Calculated properties

With DFT (PBEsol), we obtain for Sr2ZrSnO6 (space group Amm2) a conventional cell volume (Z = 2) of 275.8 Å³.
With DFT (r2SCAN), we obtain for B11 TiAu (space group P4/nmm) a conventional cell volume of 67.32 Å³ and a number of atoms in the cell of 4.
With PET-OMat-S+D3(BJ) (machine-learned potential), we obtain for Rh4Bi4Se3S (space group R3) a conventional cell volume (hexagonal axes) of 737.4 Å³, a number of formula units Z of 3 and a volume per atom of 20.48 Å³.
Calculations on LaAgPb (space group P63mc) with DFT (r2SCAN) yield a conventional cell volume (6 atoms) of 165.7 Å³ and a volume per atom of 27.61 Å³.
Calculations on Hf4RhAg (space group P4/mmm) with hybrid DFT (HSE06) yield a conventional cell volume (6 atoms) of 118.9 Å³.
Calculations on half-Heusler MnCoTe with DFT (PBEsol) yield a conventional cell volume (12 atoms) of 192.0 Å³ and a volume per atom of 16.00 Å³.
With r²SCAN+D3(BJ), we obtain for MoReS4 (space group Pmmn) a conventional cell volume (Z = 2) of 212.7 Å³.
With hybrid DFT (HSE06), we obtain for MgBeMn2Ga4Mo3O16 (space group P63mc) a conventional cell volume of 572.4 Å³ and a number of atoms in the cell of 54.
Calculations on GaTi4O8 (space group Cm) with r²SCAN+U yield a conventional cell volume of 308.6 Å³ and a number of atoms in the cell of 26.
Calculations on Sr2Pt2Si5Ge (space group Amm2) with SevenNet-l3i5 (machine-learned potential) yield a conventional cell volume of 385.4 Å³ and a number of formula units Z of 2.
With PET-OMAD-S (machine-learned potential), we obtain for Ta2WMo2 (space group C2/m) a conventional cell volume (Z = 2) of 162.2 Å³.
With hybrid DFT (HSE06), we obtain for Ca2HfSe4 (space group P21/m) a conventional cell volume (14 atoms) of 400.9 Å³ and a volume per atom of 28.64 Å³.
With hybrid DFT (HSE06), we obtain for TaAl5 (space group P4/mmm) a conventional cell volume (6 atoms) of 98.83 Å³ and a volume per atom of 16.47 Å³.
Calculations on Ta2Nb2CN3 (space group Cmm2) with DFT (PBE) yield a conventional cell volume (16 atoms) of 177.2 Å³.
With DFT (r2SCAN), we obtain for yttrium dicarbide (space group Cmcm) a conventional cell volume of 146.3 Å³ and a number of formula units Z of 4.
With DFT (PBEsol), we obtain for Cd5S2SeTe2 (space group C2/m) a conventional cell volume of 463.7 Å³ and a number of formula units Z of 2.
Calculations on LaMg2GaN (space group Cmcm) with DFT (r2SCAN) yield a conventional cell volume of 381.2 Å³ and a number of atoms in the cell of 20.
Calculations on hcp calcium with DFT (r2SCAN) yield a conventional cell volume of 86.88 Å³ and a number of atoms in the cell of 2.
Calculations on ScZn2SbO6 (space group Fm-3m) with DFT (PBEsol) yield a conventional cell volume (Z = 4) of 489.0 Å³.
Calculations on Ir3Rh3Ti2 (space group Pmmm) with DFT (r2SCAN) yield a conventional cell volume (8 atoms) of 112.8 Å³.
Calculations on Ni11Pt20Cu4Au4Zn3 (space group C2/m) with DFT (r2SCAN) yield a conventional cell volume (84 atoms) of 1170 Å³.
Calculations on ScInO3 (space group R3c) with DFT (PBEsol) yield a conventional cell volume (hexagonal axes, 30 atoms) of 364.3 Å³ and a volume per atom of 12.14 Å³.
Calculations on MnFe3 (space group R-3m) with PET-OMat-S (machine-learned potential) yield a conventional cell volume (hexagonal axes) of 134.2 Å³ and a number of formula units Z of 3.
With r²SCAN+U, we obtain for AgMn3O8 (space group C2/m) a conventional cell volume (Z = 2) of 299.3 Å³ and a volume per atom of 12.47 Å³.